First-principles data

PBE predicts that the rubidium manganese phosphide RbMnP in P4/nmm has a net spin moment of 0.00 μB/atom.

r2SCAN+rVV10 predicts that the sodium thallium fluoride Na3TlF6 in R3 has a net spin moment of 0.00 μB/atom.